First-principles data

crystal	space group	case	theory	remark	result
(100)-oriented Ca1 Ga1 Pt2 Si1 surface	P4/nmm, No. 129	film thickness 6.2 Å	r2SCAN+D3(BJ)-ATM	-	electron work function 3.97 eV
HfTi5Fe4	P4/mmm	-	r2SCAN meta-GGA	-	magnetic moment per atom 0.00 μB/atom
Li4 O5 Se1	C2/c, No. 15	T/K = 300	r2SCAN meta-GGA	-	median phonon mean free path for heat conduction 45 nm; thermal-conductivity-weighted median phonon group velocity 3.9 km s⁻¹; median relaxation time of heat-carrying phonons 10 ps
Be2 H8 Na1 Pu1	P-3, No. 147	-	r2SCAN meta-GGA	-	onset of interband transitions 0.45 eV; percentage of solar radiation absorbed by an opaque slab 88 %; T_lum (film thickness 10 nm) 92 %; energy width ΔE of the hyperbolic window 0.00 eV; absorptive part ε2 of the interband dielectric function averaged from 800 to 2500 nm 2.2
In1 Pt1 Zr1	F-43m, No. 216	neutral Pt_In defect, 24-atom simulation cell	PBEsol+SOC	-	density of states N(E) averaged over approximately EF ± 0.4 eV 1.087 states/eV per atom
KLiBe2P2	P-3m1	-	GGA-PBEsol	-	arithmetic mean of the Voigt and Reuss shear moduli 39.58 GPa; Young's modulus (Voigt–Reuss–Hill average) 94.00 GPa; second-order elastic constant C11 175.1 GPa; second-order elastic constant C12 35.85 GPa; second-order elastic constant C13 20.85 GPa
Cd1 Ge1 Yb1	P-62m, No. 189	-	r2SCAN + spin-orbit coupling	The undoped crystal's own electrons and holes change the coefficient by 10 μV/K or more up to 10²¹ per cm³ at 300 K, up to 10²¹ at 600 K and up to 10²¹ at 900 K, and the second set's often at heavier doping and lower temperature too. Those values, of which some even have their sign reversed, hang on the overlap, and on giving electrons and holes the same relaxation time. r2SCAN can close a real gap	intrinsic a-axis conductivity per unit relaxation time (σa/τ) at T = 300 K 13 ×10¹⁸ per Ω m s; intrinsic a-axis conductivity per unit relaxation time (σa/τ) at T = 600 K 45 ×10¹⁸ per Ω m s; intrinsic a-axis conductivity per unit relaxation time (σa/τ) at T = 900 K 76 ×10¹⁸ per Ω m s; c-axis electrical conductivity per relaxation time σ/τ of the undoped material at 300 K 26 ×10¹⁸ per Ω m s; c-axis electrical conductivity per relaxation time σ/τ of the undoped material at 600 K 69 ×10¹⁸ per Ω m s; c-axis electrical conductivity per relaxation time σ/τ of the undoped material at 900 K 110 ×10¹⁸ per Ω m s
B1 Be2 F2 O3 Tl1	R32, No. 155	-	r2SCAN meta-GGA	-	ordinary refractive index 1.651; refractive index for light polarized along the c axis 1.598
In1 O9 Ta3	Pnma, No. 62	-	HSE06 hybrid DFT	-	calculated energy gap 3.84 eV
I8 Li6 Zn1	Fm-3m, No. 225	-	r2SCAN shifted to the HSE06 gap + spin-orbit coupling	-	direct absorption onset at α = 10 μm⁻¹ 4.58 eV; α_dir(589 nm) 0.00 per μm; theoretical maximum power conversion efficiency of a 0.5 μm thick solar cell from direct absorption 4.8 %
monoclinic HfO2	-	Mg_Hf-F_O	r2SCAN meta-GGA	the host may rearrange around F_O–Mg_Hf(+1)	metastable (+/0) donor level above the valence band 0.38 eV
Ag14 Au1 Ga1	Amm2, No. 38	-	r2SCAN meta-GGA	-	E_form -0.01 eV per atom
Cr2 O8 Sb1 Zr1	Cmmm, No. 65	-	r2SCAN+U	-	C11 480 GPa; C12 20.1 GPa; C13 116 GPa; C22 421 GPa; C23 177 GPa; C33 458 GPa
Na2LiUO4	I4/mmm	-	r2SCAN+U	-	magnetic moment per atom 0.00 μB/atom
Gd4GaSbS9	Aea2	-	LAK	-	site-resolved spin magnetic moment of Gd 7.00 μ_B
4H-BaCrO3	-	-	r2SCAN meta-GGA	-	site-averaged Cr spin moment (incl. induced contributions) 1.99 μ_B
SrCaSn2Te4	P2/m	-	r2SCAN + spin-orbit coupling	-	undoped electrical conductivity over relaxation time along the best-conducting direction at 600 K 3.7e-05 ×10¹⁸ per Ω m s; undoped electrical conductivity over relaxation time along the best-conducting direction at 900 K 0.0034 ×10¹⁸ per Ω m s; undoped electrical conductivity normalised by relaxation time τ (second principal axis, 600 K) 3.4e-05 ×10¹⁸ per Ω m s; undoped electrical conductivity normalised by relaxation time τ (second principal axis, 900 K) 0.0031 ×10¹⁸ per Ω m s; smallest principal value of intrinsic σ/τ at 600 K 1.3e-05 ×10¹⁸ per Ω m s; smallest principal value of intrinsic σ/τ at 900 K 0.0013 ×10¹⁸ per Ω m s
TaNiCu	P-6m2	-	r2SCAN meta-GGA	-	interband imaginary permittivity ε″ at 3 eV 25; interband imaginary permittivity ε″ at 5 eV 8.0
Ba1 Be1 O7 P2	P-1, No. 2	-	r2SCAN meta-GGA	-	electron band mass 0.52 mₑ
Ce1 N4 Np1 Sr2	P2/m, No. 10	-	r2SCAN meta-GGA	-	absolute value of the spin moment μS at the Np site (SOC included) 2.47 μ_B; net spin moment μS from a spin-orbit calculation 2.84 μB per formula unit
La2 Pd1 Pt1 Zn4	Amm2, No. 38	-	r2SCAN meta-GGA	-	interband imaginary permittivity ε″ at 3 eV 11; interband imaginary permittivity ε″ at 5 eV 6.3
Au2 In1	I4/mcm, No. 140	-	WC	-	density of states N(E) averaged over approximately EF ± 0.2 eV 0.277 states/eV per atom
Mg2InBi5	I4/mmm	-	GGA-PBEsol	without LO-TO splitting	maximum zone-center phonon frequency (no LO-TO splitting) 124 1/cm
macedonite (PbTiO3)	-	Nb_Ti defect	HSE06 hybrid DFT	further charges may be stable	PL FWHM (300 K, hole capture, initial charge 0) 0.51 eV
Cd1 F4 Rb2	I4/mmm, No. 139	+1.6% (001) biaxial strain, out-of-plane dimension fixed	GGA-PBEsol	-	total energy per atom referenced to zero strain 2.754 meV per atom; mean biaxial stress (tension positive) 1.369 GPa
Ru5AlGe4	P4/mmm	-	r2SCAN meta-GGA	-	shortest Ru–Ge bond length 2.54 Å; shortest Ru–Al bond length 2.62 Å
Si1 Ta1 Zr1	Fmmm, No. 69	-	optB86b-vdW	-	E_form -0.67 eV per atom
La6MgCo2	C2/m	-	r2SCAN meta-GGA	-	unscreened Drude plasma frequency ħω_p 2.50 eV; lowest principal unscreened plasma frequency 2.11 eV; lowest plasmon excitation energy 10.78 eV; quasi-static Q_LSPR (−ε1/ε2) at 633 nm 0.15; percentage of solar radiation absorbed by an opaque slab 38 %; T_lum (film thickness 10 nm) 21 %
Ba2LaNbO6	C2/m	+2% uniaxial strain along [010], other dimensions held	r2SCAN meta-GGA	without LO-TO splitting	maximum zone-center phonon frequency (no LO-TO splitting) 747 1/cm
Ni1 O6 Sc2 Ti1	R3, No. 146	-	r2SCAN+U	-	atomic volume 10.9 Å^3/atom
(001)-oriented β-MgMoO4 surface	-	top layer 2 O, then Mg (out of MgO) and 2 O, from the bulk band edges	HSE06 hybrid DFT	-	surface electron affinity (EA) 3.50 eV
Au1 F2	Cmce, No. 64	-	HSE06 hybrid DFT	-	calculated minimum direct band gap 2.49 eV; calculated band gap in the presence of spin-orbit coupling 2.10 eV